Computed values

formula, symmetry, system, theory, electronic heat capacity coefficient γ [mJ/(mol K²)]
ScCoBN, P4/nmm, "(100) surface, thickness t = 6.6 Å", PBEsol+DMFT, 4.668
Zr2Ti2B3, C2/m, -, PBEsol+DMFT, 19.516
ScZrIrCo, F-43m, -, PBEsol+DMFT, 14.660
ScMnAl, Imma, -, PBEsol+DMFT, 18.003
MgCo3Al2, P4/mmm, -, PBEsol+DMFT, 6.744
CoRh3Sn8, P422, -, PBEsol+DMFT, 16.73
LaZrNi2, Amm2, -, PBEsol+DMFT, 9.608
WPdTe3Se, P3m1, -, PBEsol+DMFT, 6.390